First-principles data

B1 ZnO, -1.5% uniaxial strain along [111] / PET-OMat-S (machine-learned potential) / strain energy Es 1.491 meV/atom / axial stress under uniaxial loading (tensile positive) -3.048 GPa
TiCo in Pm-3m, #221, -3.6% uniaxial strain along [111] / MEAM (force field) / strain energy Es 16.72 meV/atom / axial stress under uniaxial loading (tensile positive) -12.29 GPa
L10 VIr in P4/mmm, -0.5% biaxial strain in the (100) plane / MACE-MPA-0 (machine-learned potential) / strain energy Es 1.185 meV/atom / average in-plane normal stress (+ tensile, − compressive) -2.778 GPa
half-Heusler TiPtGe in F-43m, +3% biaxial strain in the (110) plane / TPSS / strain energy Es 22.65 meV/atom / average in-plane normal stress (+ tensile, − compressive) 6.703 GPa